First-principles data

Li4Ba3As4 (Immm) by DFT-r2SCAN → root mean square displacement (RMSD) of Li along the crystallographic a axis at 298 K 0.146 Å, root mean square displacement (RMSD) of Li along the crystallographic b axis at 298 K 0.134 Å, u_rms,∥c(Li, 298 K) 0.155 Å, root mean square displacement (RMSD) of Ba along the crystallographic a axis at 298 K 0.100 Å, root mean square displacement (RMSD) of Ba along the crystallographic b axis at 298 K 0.118 Å, u_rms,∥c(Ba, 298 K) 0.101 Å
Nb3Au(110)/silicon carbide (110) (F-43m) interface by r²SCAN+rVV10 (remark: this method failed a lab check: work of separation) → separation work 4.43 J/m²
BeMgSe2 (Pmn2_1) by r²SCAN+rVV10 → volume per atom 18.7 Å^3/atom
CuCoZr2Ge2 (P3m1) by DFT-r2SCAN → C11 275 GPa, C12 111 GPa, C13 89.8 GPa, C33 218 GPa, C44 102 GPa, C14 6.1 GPa
Y5N (R-3m), -1.5% uniaxial strain along [1-100] by DFT-r2SCAN → DOS within ~0.2 eV of EF 0.999 states/eV per atom, elastic strain energy 1.723 meV per atom, longitudinal stress in uniaxial tension (+) or compression (−) -1.352 GPa
Ru2Sr2Ge2C (C2/m) by DFT-r2SCAN → L* 71, CIELAB a* (+ red, − green) 1, b* coordinate in CIELAB colour space -1, C* (CIELAB color) 1
MoV2TiN4 (P3m1) by BLYP → DOS within ~0.2 eV of EF 0.543 states/eV per atom
CoAs2O4 (P4_2/m), at 600 K by r²SCAN+U → single-grain lattice thermal conductivity κl (a axis, 100 nm grain) 1.8 W/m-K, b-axis lattice thermal conductivity of a single 100 nm grain 1.8 W/m-K, phonon thermal conductivity in the c direction inside one 100 nm grain 3.0 W/m-K
CuIrSr2N (P4/mmm) by DFT-r2SCAN → DOS at EF 0.38 per eV per atom
Cs2ThSe3 (C2/m) by r²SCAN+rVV10 shifted to the HSE06 gap → long-wavelength limit of the optical refractive index n∞ 2.18, high-frequency dielectric constant ε∞ 4.76, refractive index at a wavelength of 589 nm 2.30, optical anisotropy Δn in the long-wavelength limit 0.048, Δn at 589 nm 0.067, Abbe number (νd) 12
In4Sn3O12 (P1), Mg on In's site, site 1a at 0.53 0.29 0.18, in the growth that favours it most by r²SCAN with HSE06 band edges → formation energy ΔEf with the Fermi level at the center of the bandgap 1.47 eV
Al4Ga2N3As3 (Cm), +0.8% uniaxial strain along [100] by HISS (remark: doubtful) → calculated minimum direct band gap 0.722 eV
HgSr2O2Br2 (C2/m) by MACE-MPA-0 (machine-learned potential) → formation energy from the elements -2.08 eV atom⁻¹
ordered Hf0.5Zr0.5S1.5Te0.5 (P3m1) by rVV10 → formation energy from the elements -1.46 eV atom⁻¹
RhCo2 (I4/mmm) by r²SCAN+DMFT at 600 K with a fixed double counting, paramagnetic → Eg (DMFT, paramagnetic) 0.0 eV, max. local √⟨m_z²⟩ (DMFT) 1.69 μB, maximum single-axis long-lived local moment of the paramagnetic phase from DMFT 1.04 μB
TaHf3C4 (Cmmm) by DFT-r2SCAN → C44 205 GPa, C55 230 GPa, C66 206 GPa